| Compound | Space group | System | Method | Free-to-bound emission linewidth at 300 K (hole capture in charge state -1) [eV] |
|---|---|---|---|---|
| Ag1 Dy3 Ge1 S7 | P6₃, hexagonal | Sr replacing Ag (Sr_Ag) | r2SCAN with HSE06 band edges | 0.37 |